Calculated properties

AuAgSrGe in Pmm2
functional: r2SCAN meta-GGA
density: 8.31 g/cm³
energy above competing phases: 14 meV/atom
cohesive energy: 3.54 eV/atom
states at Fermi level: 0.42 per eV per atom

Sb8O8Te3S in P4/mmm
functional: DFT (PBEsol)
density: 7.153 g/cm³
mean distance to the nearest neighbour: 2.453 Å
lattice constant a: 5.404 Å
lattice constant c: 12.06 Å
mean distance from the Sb site to its 4 nearest neighbours: 2.258 Å

Zn3AuSr in I4mm
functional: r2SCAN meta-GGA
density: 7.77 g/cm³
energy above competing phases: 33 meV/atom
cohesive energy: 2.32 eV/atom
states at Fermi level: 0.50 per eV per atom

VMgO3 in P-1
functional: r2SCAN meta-GGA
density: 4.12 g/cm³
energy above competing phases: 23 meV/atom
cohesive energy: 5.77 eV/atom